Calculated properties

AM05 run on Ti2TaAl3 (Cmmm), -3.6% uniaxial strain parallel to [100] finished: density of states within about 0.2 eV of the Fermi level = 0.704 states/eV per atom
r²SCAN+rVV10 run on Cs2UO2(NO3)4 (0 1 1) (P2_1/c) finished: surface energy = 0.23 J/m2